First-principles data

When LiFeAsO₄ in I-4, #82 is calculated with GGA-PBE, the cell volume V is 191.9 Å³ and the number of atoms in the cell is 14.
When Ta₃Sb₄ in C2/m, #12 is calculated with r²SCAN+rVV10, the cell volume (Z = 8) is 1197 Å³.
We ran GGA-PBEsol on Co₂Mn in I4/mcm, #140 and found that its cell volume is 130.5 Å³, its number of formula units Z is 4 and its volume per atom is 10.88 Å³.
We ran r²SCANh on Zn15PbGe16As8P24 in P1 and found that its cell volume V is 1329 Å³, its number of atoms in the cell is 64 and its volume per atom is 20.77 Å³.
When Fe₉B in P6₃/mmc, #194 is calculated with r²SCAN, the unit cell volume is 220.0 Å³, the number of atoms in the cell is 20 and the volume per atom is 11.00 Å³.
When CoB in R-3m is calculated with r²SCAN, the volume of the conventional unit cell (hexagonal axes) is 99.60 Å³, the number of formula units Z is 6 and the volume per atom is 8.300 Å³.
When Sc5Al2Sn in I4/mcm is calculated with r²SCAN, the unit-cell volume is 704.3 Å³ and the number of formula units Z is 4.
When CsInTe₂ in I-4m2, #119 is calculated with WC, the unit cell volume (8 atoms) is 311.7 Å³.
When Nb2MoVS8 in Pm is calculated with GGA-PBEsol, the volume of the unit cell (12 atoms) is 209.1 Å³.
We ran r²SCAN on CaLaCuAg in F-43m, #216 and found that its cell volume is 396.5 Å³ and its number of formula units Z is 4.
When Ga₅P₄Sb in I-4m2, #119 is calculated with PET-OMAD-S (machine-learned potential), the volume of the conventional unit cell is 431.7 Å³ and the number of formula units Z is 2.
We ran r²SCAN on Cs₂SnO₃ in Cmcm, #63 and found that its unit-cell volume is 512.9 Å³ and its number of formula units Z is 4.
When Ag₇Pd₂ in I4/mmm, #139 is calculated with PET-OMat-S (machine-learned potential), the volume of the unit cell (Z = 2) is 309.1 Å³.
We ran PET-MAD-S 1.6 (machine-learned potential) on In₃Ga₂N₂Sb₃ in C2, #5 and found that its unit-cell volume is 466.7 Å³, its number of atoms in the cell is 20 and its volume per atom is 23.34 Å³.
When NaTlRhMo₂O₃(PO₄)₃ in P1, #1 is calculated with r²SCAN+U, the volume of the conventional unit cell is 596.6 Å³, the number of atoms in the cell is 46 and the volume per atom is 12.97 Å³.
When Y2Ge in P-62m is calculated with r²SCAN+rVV10, the unit-cell volume is 230.1 Å³ and the number of atoms in the cell is 9.
When Mn₄FeRh in Cmmm, #65 is calculated with r²SCAN, the unit cell volume is 162.7 Å³, the number of formula units Z is 2 and the volume per atom is 13.56 Å³.
We ran GGA-PBEsol on L12 AuCu₃ and found that its conventional cell volume (Z = 1) is 51.02 Å³ and its volume per atom is 12.75 Å³.
When B4NPSb2 in R3m is calculated with r²SCAN, the volume of the conventional unit cell (hexagonal axes) is 328.6 Å³ and the number of formula units Z is 3.
When TlSbO3 in R-3 is calculated with r²SCAN, the unit cell volume (hexagonal axes) is 548.7 Å³, the number of atoms in the cell is 30 and the volume per atom is 18.29 Å³.
We ran MACE-MPA-0 (machine-learned potential) on TaV2Ir3Rh3Zn3 in Imm2 and found that its unit cell volume is 340.6 Å³ and its number of formula units Z is 2.
We ran r²SCAN on Ti₄AlCNO in Imm2, #44 and found that its cell volume (32 atoms) is 371.0 Å³.
We ran r²SCAN on Li₂AgGe₂ in I4₁/amd, #141 and found that its unit cell volume (Z = 4) is 339.8 Å³.
We ran GGA-PBEsol on Ni₈CuAu₂ in C2/m, #12 and found that its unit cell volume (Z = 2) is 257.3 Å³.